Crystal, Space group, Theory, Unit cell volume [Å³], Number of formula units Z, Volume per atom [Å³]
PdNiSi₂, Pmn2₁, PBE, 109.7, 2, 13.71